Calculated properties

W2Mo (I4/mmm) / r²SCAN / 450 nm reflectance 53 % / 550 nm reflectance 56 % / 633 nm reflectance 57 % / 650 nm reflectance 56 %
ZrPd7 (Fm-3m) / r²SCAN / 450 nm reflectance 49 % / 550 nm reflectance 62 % / 633 nm reflectance 58 % / 650 nm reflectance 59 %
Dy3Rh3Ga8 (Immm) / r²SCAN / 450 nm reflectance 51 % / 550 nm reflectance 51 % / 633 nm reflectance 53 % / 650 nm reflectance 53 %
Y6C2PSe3 (C2/m) / r²SCAN / 450 nm reflectance 28 % / 550 nm reflectance 30 % / 633 nm reflectance 30 % / 650 nm reflectance 30 %